Calculated properties

B2 AuMg / PBEsol with spin–orbit coupling / superconducting gap Δ: 0.033 meV / London penetration length: 27 nm / coherence length: 5900 nm / renormalized Sommerfeld coefficient γ<sub>0</sub>(1 + λ<sub>ep</sub>): 1.9 mJ/(K² mol of formula units) / total DOS at the Fermi level (both spins): 0.28 per eV per atom / plasma energy ħω_p: 8.6 eV
Hf<sub>2</sub>PdSb<sub>3</sub> (space group P-4m2) / r2SCAN meta-GGA / superconducting gap Δ: 0.25 meV / relative spread of the superconducting gap: 47 % / London penetration length: 63 nm / coherence length: 280 nm / renormalized Sommerfeld coefficient γ<sub>0</sub>(1 + λ<sub>ep</sub>): 10 mJ/(K² mol of formula units) / total DOS at the Fermi level (both spins): 0.45 per eV per atom
CGeV<sub>3</sub> (space group Cmcm) / r2SCAN meta-GGA / superconducting gap Δ: 0.18 meV / relative spread of the superconducting gap: 63 % / London penetration length: 77 nm / coherence length: 230 nm / renormalized Sommerfeld coefficient γ<sub>0</sub>(1 + λ<sub>ep</sub>): 9.3 mJ/(K² mol of formula units) / total DOS at the Fermi level (both spins): 0.54 per eV per atom
AlSi<sub>2</sub>Y<sub>2</sub> (space group Immm) / r2SCAN meta-GGA / superconducting gap Δ: 0.052 meV / London penetration length: 58 nm / coherence length: 1500 nm / renormalized Sommerfeld coefficient γ<sub>0</sub>(1 + λ<sub>ep</sub>): 7.8 mJ/(K² mol of formula units) / total DOS at the Fermi level (both spins): 0.48 per eV per atom / plasma energy ħω_p: 4.0 eV
B19 IrW (space group Pmma) / r2SCAN meta-GGA / superconducting gap Δ: 0.21 meV / relative spread of the superconducting gap: 94 % / London penetration length: 36 nm / coherence length: 440 nm / renormalized Sommerfeld coefficient γ<sub>0</sub>(1 + λ<sub>ep</sub>): 4.2 mJ/(K² mol of formula units) / total DOS at the Fermi level (both spins): 0.60 per eV per atom
NTa<sub>2</sub>Zr (space group P4/nmm) / PBEsol with spin–orbit coupling / superconducting gap Δ: 0.15 meV / relative spread of the superconducting gap: 58 % / London penetration length: 56 nm / coherence length: 400 nm / renormalized Sommerfeld coefficient γ<sub>0</sub>(1 + λ<sub>ep</sub>): 8.6 mJ/(K² mol of formula units) / total DOS at the Fermi level (both spins): 0.62 per eV per atom
GeIrLa (space group I4<sub>1</sub>md) / PBEsol with spin–orbit coupling / superconducting gap Δ: 0.073 meV / London penetration length: 110 nm / coherence length: 640 nm / renormalized Sommerfeld coefficient γ<sub>0</sub>(1 + λ<sub>ep</sub>): 4.2 mJ/(K² mol of formula units) / total DOS at the Fermi level (both spins): 0.40 per eV per atom / plasma energy ħω_p: 2.3 eV
ZrTiN2 (space group P4/mmm) / r2SCAN meta-GGA / superconducting gap Δ: 2.9 meV / relative spread of the superconducting gap: 47 % / London penetration length: 37 nm / coherence length: 28 nm / renormalized Sommerfeld coefficient γ<sub>0</sub>(1 + λ<sub>ep</sub>): 8.0 mJ/(K² mol of formula units) / total DOS at the Fermi level (both spins): 0.41 per eV per atom
Ga<sub>2</sub>Lu (space group Imma) / r2SCAN meta-GGA / superconducting gap Δ: 0.069 meV / London penetration length: 51 nm / coherence length: 1300 nm / renormalized Sommerfeld coefficient γ<sub>0</sub>(1 + λ<sub>ep</sub>): 4.4 mJ/(K² mol of formula units) / total DOS at the Fermi level (both spins): 0.43 per eV per atom / plasma energy ħω_p: 4.7 eV